First-principles data

hexagonal TaNiIr (space group P63/mmc) by r2SCAN => distance to the convex hull 33 meV/atom, cohesive energy 7.09 eV/atom, DOS(E_F) 0.21 per eV per atom, band-structure Sommerfeld coefficient γ_band 1.50 mJ/(mol K²), density 17.14 g/cc, DFT+SOC formation energy -0.525 eV/atom
Al4AsP3 (space group P3m1) by PET-OMAD-S (machine-learned potential) => absolute entropy at 298.15 K 188.56 J/(mol K)
cubic praseodymium monoarsenide (PrAs) (space group Fm-3m) by r²SCAN+rVV10 => distance to the convex hull 0.0 meV/atom, DOS(E_F) 0.09 per eV per atom, band-structure Sommerfeld coefficient γ_band 0.42 mJ/(mol K²), density 6.42 g/cc [experiment: density 6.606 g/cm³ (NaCl type)]
orthorhombic Sc2MgNi2 (space group Immm) by r2SCAN => distance to the convex hull 43 meV/atom, cohesive energy 4.15 eV/atom, DOS(E_F) 0.73 per eV per atom, band-structure Sommerfeld coefficient γ_band 8.55 mJ/(mol K²), density 4.54 g/cc